Calculated properties

Task: estimate the r2SCAN result for rhombohedral Pb3(AsO4)2 (R-3m).
Answer: cell volume (hexagonal axes, 39 atoms) 565.5 Å³ and volume per atom 14.50 Å³

Q: What does PBEsol give for cubic W (Im-3m)?
A: The cell volume (2 atoms) is 31.38 Å³ and the volume per atom is 15.69 Å³.

Task: estimate the r2SCAN+D3(BJ)-ATM+SOC result for Ti3TaAl2C2 (P3m1).
Answer: cell volume 110.3 Å³ and number of formula units Z 1

Task: estimate the r2SCAN result for tetragonal Sr23O22(O2)2 (P4/mmm).
Answer: cell volume (49 atoms) 825.2 Å³

Task: estimate the PBEsol result for hexagonal Pt3Pd3Ge2Si (P-6).
Answer: cell volume (Z = 1) 133.3 Å³

Q: What does r2SCAN give for orthorhombic TaNb3Au8 (Immm)?
A: The cell volume is 412.3 Å³, the number of atoms in the cell is 24 and the volume per atom is 17.18 Å³.

Task: estimate the r2SCAN+rVV10 result for orthorhombic Sc4Sb3Te (Cmmm).
Answer: cell volume 402.1 Å³, number of atoms in the cell 16 and volume per atom 25.13 Å³

Q: What does PBEsol give for tetragonal ThGeTe (I4/mmm)?
A: The cell volume (Z = 4) is 315.0 Å³.

Q: What does r2SCAN+rVV10 give for rhombohedral TlBS2 (R-3m)?
A: The cell volume (hexagonal axes, Z = 18) is 1474 Å³.

Q: What does r2SCAN give for tetragonal Pd4Pt4Al (I4/mmm)?
A: The cell volume is 266.6 Å³ and the number of formula units Z is 2.

Q: What does r2SCAN+U give for tetragonal Cr2Nb3O10 (P4_2/mnm)?
A: The cell volume is 331.5 Å³, the number of atoms in the cell is 30 and the volume per atom is 11.05 Å³.

Q: What does LDA give for Mo2CAl (P-6m2)?
A: The cell volume is 50.83 Å³ and the number of formula units Z is 1.

Q: What does PBEsol give for orthorhombic Nb3VCN2 (Immm)?
A: The cell volume is 158.5 Å³ and the number of formula units Z is 2.

Task: estimate the PET-OMAD-S (machine-learned potential) result for orthorhombic PbSnSbCl (Amm2).
Answer: cell volume 233.0 Å³ and number of atoms in the cell 8

Task: estimate the r2SCAN result for monoclinic Pd2PtH2 (Cc).
Answer: cell volume (20 atoms) 210.2 Å³ and volume per atom 10.51 Å³

Q: What does MACE-MPA-0 (machine-learned potential) give for hexagonal CrMo3C2N2 (P-6m2)?
A: The cell volume (8 atoms) is 78.52 Å³.

Q: What does PBEsol give for omeiite (OsAs2) (Pnnm)?
A: The cell volume is 100.8 Å³ and the number of formula units Z is 2.

Task: estimate the PBEsol result for LaAgGa2 (R-3m).
Answer: cell volume (hexagonal axes) 260.6 Å³ and number of atoms in the cell 12

Q: What does PBE give for tetragonal SrC2 (I4/mmm)?
A: The cell volume is 117.0 Å³, the number of formula units Z is 2 and the volume per atom is 19.50 Å³.

Task: estimate the r2SCAN result for Sn2PbTeO4Br2 (Amm2).
Answer: cell volume 398.1 Å³ and number of atoms in the cell 20

Task: estimate the r2SCAN result for Li4YbMg4 (I4/mmm).
Answer: cell volume 413.8 Å³ and number of atoms in the cell 18

Q: What does PET-OMAD-S (machine-learned potential) give for orthorhombic GaAlAsSb (Pmm2)?
A: The cell volume is 205.1 Å³ and the number of atoms in the cell is 8.

Task: estimate the r2SCAN result for orthorhombic Zr3ZnB (Cmcm).
Answer: cell volume 370.4 Å³ and number of atoms in the cell 20

Q: What does r2SCAN give for zinc blende GaP (F-43m)?
A: The cell volume (8 atoms) is 164.5 Å³.

Task: estimate the TPSS result for monoclinic RbHS (P2_1/m).
Answer: cell volume 168.1 Å³ and number of atoms in the cell 6

Task: estimate the r2SCAN result for Zr2Be2In (P-3m1).
Answer: cell volume 91.30 Å³ and number of formula units Z 1

Task: estimate the HSE06 result for trigonal Fe2In3 (P-3m1).
Answer: cell volume 100.4 Å³ and number of formula units Z 1

Task: estimate the PET-MAD-S 1.6 (machine-learned potential) result for orthorhombic Hg3SSe2 (Imm2).
Answer: cell volume (12 atoms) 342.4 Å³

Q: What does r2SCAN give for tetragonal Yb2InPb2 (P4/mbm)?
A: The cell volume (Z = 2) is 291.0 Å³.

Task: estimate the HSE06 result for chalcopyrite AgAlSe2.
Answer: cell volume 396.8 Å³ and number of atoms in the cell 16

Q: What does PBEsol give for CoPd5Si3 (I-4m2)?
A: The cell volume (18 atoms) is 260.4 Å³ and the volume per atom is 14.47 Å³.

Task: estimate the HSE06 result for monoclinic V4Mo2N3 (C2).
Answer: cell volume (18 atoms) 193.3 Å³